crystal & space group & method & cell volume V (60 atoms) [Å³] \\
\hline
V$_{2}$TaZrSe$_{6}$ & P6$_{3}$ & r²SCAN+rVV10 & 1249 \\